DFT results

Crystal; Symmetry; Functional; Computed bandgap energy [eV]
K3FeCl5; I422; r²SCAN+U+rVV10; 2.97